Simulation summary

CaLu₁₄W₈TcO₄₈ in P1, #1 was studied in r2SCAN, where its unit cell volume (Z = 1) equals 856.8 Å³.
Hf3Zr3Os2 in P4/mmm was studied in r2SCAN, where its unit cell volume equals 160.0 Å³ and its number of atoms in the cell equals 8.
V6CuNi in Pm-3 was studied in PET-OMat-S (machine-learned potential), where its unit cell volume (Z = 1) equals 102.7 Å³.
Within PBE, SnO₂ (tin(IV) oxide) in P6₂22, #180 is found to have a unit cell volume (9 atoms) of 209.1 Å³ and a volume per atom of 23.23 Å³.